Computed values

CaGeN2(110) with a Sb2Te(0001) overlayer
functional: r²SCAN+rVV10
shortest nearest-neighbour distance across the interface: 2.04 angstrom
interfacial dipole: 1.23 eV

Na2CdZnP2 [P-6m2]
functional: PBEsol
remark: doubtful: the gap is so narrow that the bands may be inverted
harmonic mean of the directional hole effective masses: 0.127 m₀

Hf3Al [P63/mmc]
functional: r2SCAN
Hf–Hf nearest-neighbor distance: 3.00 angstrom
shortest Hf–Al distance: 3.03 angstrom

Mg2ZnS3 [Cc], Li incorporated on the Mg sublattice (Li_{Mg}), Wyck. 4a, frac. coords. 0 0.08 0, most defect-favoring growth limit
functional: r²SCAN with HSE06 band edges
formation energy in the +1 charge state with the Fermi level at the valence band maximum: 1.03 eV
formation energy in the 0 charge state with the Fermi level at the valence band maximum: 1.10 eV
formation energy in the -1 charge state with the Fermi level at the valence band maximum: 2.13 eV

HfIrGa2 [Cmcm]
functional: r2SCAN
elastic constant C11: 260 GPa
elastic constant C12: 119 GPa
elastic constant C13: 162 GPa
elastic constant C22: 319 GPa
elastic constant C23: 106 GPa
elastic constant C33: 188 GPa

CaYNi2P2 [P-3m1]
functional: r2SCAN
interband ε_2 at 0.5 eV: 25
interband ε_2 at 0.75 eV: 51
interband ε_2 at 1 eV: 20
interband ε_2 at 1.25 eV: 12
interband ε_2 at 1.5 eV: 8.5
interband ε_2 at 2 eV: 9.9

TlY3O6 [R-3]
functional: r2SCAN
m_e*: 0.59 m₀

ScCoRh2B [P4/mmm]
functional: r²SCAN+SOC
spin magnetization: 0.18 T

MgSn2O3 [Pnma], Sn-on-Mg antisite defect (Sn_{Mg}), in the growth regime where the defect forms most readily
functional: r²SCAN with HSE06 band edges
formation energy in the 0 charge state with the Fermi level at the valence band maximum: 1.36 eV
formation energy in the -1 charge state with the Fermi level at the valence band maximum: 3.30 eV
formation energy in the -2 charge state with the Fermi level at the valence band maximum: 4.51 eV
formation energy in the -3 charge state with the Fermi level at the valence band maximum: 6.50 eV
formation energy in the -4 charge state with the Fermi level at the valence band maximum: 8.60 eV

MgRh3Ga2 [P6/mmm]
functional: r2SCAN
L*: 84
CIE 1976 a* coordinate: -2
colour coordinate b*: 5
C*: 6

K2PtSe2 [Immm], shear strain of +1.5% between the [100] and [010] directions
functional: PET-MAD-S 1.6+D3(BJ) (machine-learned potential)
total energy per atom referenced to zero strain: 0.428 meV per atom
shear component of the stress tensor: 0.352 GPa

W2SeS3 [Pm], valence-band holes
functional: r²SCAN+SOC
remark: The undoped crystal's own electrons and holes change the coefficient by 10 μV/K or more up to 10¹⁸ per cm³ at 900 K, and the second set's often at heavier doping and lower temperature too. Those values hang on the gap, and on giving electrons and holes the same relaxation time. r2SCAN usually makes a gap too narrow. HSE06 gives these bands a gap of 1.39 eV
300 K Seebeck coefficient when doped to 1e+18 carriers per cubic centimeter: 449 μV/K
300 K Seebeck coefficient when doped to 1e+19 carriers per cubic centimeter: 255 μV/K
300 K Seebeck coefficient when doped to 1e+20 carriers per cubic centimeter: 93 μV/K
300 K Seebeck coefficient when doped to 1e+21 carriers per cubic centimeter: 38 μV/K